{"formula": "orthorhombic YSc2Zn", "sg": "Immm, No. 71", "xc": "r2SCAN", "states at the Fermi level per eV per atom of its element (Y 4d)": 1.18, "states at the Fermi level per eV per atom of its element (Sc 3d)": 1.17, "states at the Fermi level per eV per atom of its element (Zn 3d)": 0.020}